Calculated properties

We ran r2SCAN+D3(BJ) on VPt₂Te₆ (space group P3̄m1) and found that its computed band gap is 0.00 eV.

We ran GW (G0W0 from PBE) on W3MoSe6Te2 (space group Pmm2) (+6.75% shear strain between [010] and [001]) and found that its computed band gap is 1.24 eV.

We ran r²SCAN on Ag₄HgGe₂S₇ (space group Cc) and found that its computed band gap is 0.92 eV.

When La₆Ge₂BiSe₃ (space group C2/m) is calculated with r2SCAN+rVV10, the computed band gap is 0.00 eV.

We ran SCAN0 on Mg₂TiO₄ (space group Pbam) and found that its computed band gap is 5.35 eV.

We ran HSE12s on TaNi₂Si₂ (space group I4/mmm) and found that its computed band gap is 0.00 eV.

When SrSc₂F₈ (space group C2/m) is calculated with r²SCAN, the computed band gap is 6.25 eV.

When KCr(SO4)2 (space group P-3) is calculated with HSE, the computed band gap is 5.03 eV.

We ran HSE on RbAgMnCl6 (space group C2) and found that its computed band gap is 1.64 eV.

We ran LDA on Be₅Fe (space group F4̄3m) (-3% uniaxial strain along [001]) and found that its computed band gap is 0.00 eV.

We ran GW (G0W0 from r2SCAN) on PbHg4S5 (space group Imm2) and found that its computed band gap is 1.36 eV.

We ran HSE on C8H4BrN2OTl (space group P21/c) and found that its computed band gap is 3.02 eV.